Simulation summary

r²SCAN run on LaPd₂Zn₂ [I4/mmm] finished: calculated energy gap = 0.0 eV
CAM-B3LYP run on KAuSe [P4/nmm] finished: calculated energy gap = 3.0 eV
HSE06 run on Ca₂PbSnTe₄ [P4/mmm] finished: calculated energy gap = 0.8 eV
HSE06 run on Ca₃Ga₂O₆ [I4/mmm], -2% uniaxial deformation along [100] finished: calculated energy gap = 3.3 eV
DD-r²SCANH run on Ga₂GeS [I4̄2d] finished: calculated energy gap = 1.6 eV
HSE06 run on ZnSeS (25.5% S) [F4̄3m], statistically disordered mixed crystal finished: calculated energy gap = 2.6 eV
HSE06 run on ordered BaGeAs₀.₅P₁.₅ [C2] finished: calculated energy gap = 1.1 eV
r²SCAN+rVV10 run on C₁₄H₁₄ClN₃O [P1̄] finished: calculated energy gap = 2.9 eV